r²SCAN+U shifted to the HSE06 gap run on NaCaMn2(HPO4)2(PO4) (C2/c) finished: onset of direct absorption at 1 per μm = 6.21 eV, calculated onset above band gap = 0.92 eV, onset of direct absorption at 10 per μm = 7.63 eV, direct absorption at 589 nm = 0.00 per μm, efficiency of an ideal solar cell 0.5 μm thick by direct absorption = 0.0 %
r²SCAN+rVV10 shifted to the HSE06 gap run on NaLi2NpI6 (R3) finished: onset of direct absorption at 1 per μm = 4.48 eV, calculated onset above band gap = 0.98 eV, onset of direct absorption at 10 per μm = 4.62 eV, direct absorption at 589 nm = 0.00 per μm, efficiency of an ideal solar cell 0.5 μm thick by direct absorption = 0.3 %
r²SCAN+rVV10 shifted to the HSE06 gap run on C5H5N6NaO (P21/c) finished: onset of direct absorption at 1 per μm = 4.60 eV, calculated onset above band gap = 0.06 eV, onset of direct absorption at 10 per μm = 4.66 eV, direct absorption at 589 nm = 0.00 per μm, efficiency of an ideal solar cell 0.5 μm thick by direct absorption = 0.0 %
r²SCAN shifted to the HSE06 gap run on Tm6WO12 (R-3) (remark: 4f levels left out) finished: onset of direct absorption at 1 per μm = 4.55 eV, calculated onset above band gap = 0.08 eV, onset of direct absorption at 10 per μm = 5.09 eV, direct absorption at 589 nm = 0.00 per μm, efficiency of an ideal solar cell 0.5 μm thick by direct absorption = 0.0 %
r²SCAN+rVV10 shifted to the HSE06 gap run on C13H13NO3 (P21) finished: onset of direct absorption at 1 per μm = 4.44 eV, calculated onset above band gap = 0.26 eV, onset of direct absorption at 10 per μm = 5.16 eV, direct absorption at 589 nm = 0.00 per μm, efficiency of an ideal solar cell 0.5 μm thick by direct absorption = 0.0 %
r²SCAN+U shifted to the HSE06 gap run on KTiF4 (Pnma) finished: onset of direct absorption at 1 per μm = 4.23 eV, calculated onset above band gap = 0.73 eV, onset of direct absorption at 10 per μm = 5.41 eV, direct absorption at 589 nm = 0.00 per μm, efficiency of an ideal solar cell 0.5 μm thick by direct absorption = 0.1 %
r²SCAN+rVV10 shifted to the HSE06 gap run on C11H17F3N2O2 (P-1) finished: onset of direct absorption at 1 per μm = 4.08 eV, calculated onset above band gap = 0.04 eV, onset of direct absorption at 10 per μm = 4.28 eV, direct absorption at 589 nm = 0.00 per μm, efficiency of an ideal solar cell 0.5 μm thick by direct absorption = 0.0 %
r²SCAN+U+rVV10 shifted to the HSE06 gap run on K3Na3FeCl8 (C2/m) finished: onset of direct absorption at 1 per μm = 5.40 eV, calculated onset above band gap = 1.49 eV, onset of direct absorption at 10 per μm = 6.69 eV, direct absorption at 589 nm = 0.00 per μm, efficiency of an ideal solar cell 0.5 μm thick by direct absorption = 0.0 %
r²SCAN+rVV10 shifted to the HSE06 gap run on In2(SO4)3·5H2O (P-1) finished: onset of direct absorption at 1 per μm = 6.93 eV, calculated onset above band gap = 0.60 eV, onset of direct absorption at 10 per μm = 7.54 eV, direct absorption at 589 nm = 0.00 per μm, efficiency of an ideal solar cell 0.5 μm thick by direct absorption = 0.0 %
r²SCAN+rVV10 shifted to the HSE06 gap run on CsScP2SeS6 (C2) finished: onset of direct absorption at 1 per μm = 3.31 eV, calculated onset above band gap = 0.33 eV, onset of direct absorption at 10 per μm = 3.79 eV, direct absorption at 589 nm = 0.00 per μm, efficiency of an ideal solar cell 0.5 μm thick by direct absorption = 2.4 %
r²SCAN+rVV10 shifted to the HSE06 gap run on C8H20BiCuI5N (P-1) finished: onset of direct absorption at 1 per μm = 3.08 eV, calculated onset above band gap = 0.07 eV, onset of direct absorption at 10 per μm = 3.57 eV, direct absorption at 589 nm = 0.00 per μm, efficiency of an ideal solar cell 0.5 μm thick by direct absorption = 3.5 %
r²SCAN+rVV10 shifted to the HSE06 gap run on C3H7N5O6 (P-1) finished: onset of direct absorption at 1 per μm = 4.46 eV, calculated onset above band gap = 0.03 eV, onset of direct absorption at 10 per μm = 4.55 eV, direct absorption at 589 nm = 0.00 per μm, efficiency of an ideal solar cell 0.5 μm thick by direct absorption = 0.0 %
r²SCAN shifted to the HSE06 gap run on PbHfGeO5 (C2/c) finished: onset of direct absorption at 1 per μm = 4.68 eV, calculated onset above band gap = 0.36 eV, onset of direct absorption at 10 per μm = 5.24 eV, direct absorption at 589 nm = 0.00 per μm, efficiency of an ideal solar cell 0.5 μm thick by direct absorption = 0.0 %
r²SCAN shifted to the HSE06 gap run on Rb3Nd(BO3)2 (P-3m1) (remark: 4f levels left out) finished: onset of direct absorption at 1 per μm = 5.52 eV, calculated onset above band gap = 1.14 eV, onset of direct absorption at 10 per μm = 6.60 eV, direct absorption at 589 nm = 0.00 per μm, efficiency of an ideal solar cell 0.5 μm thick by direct absorption = 0.0 %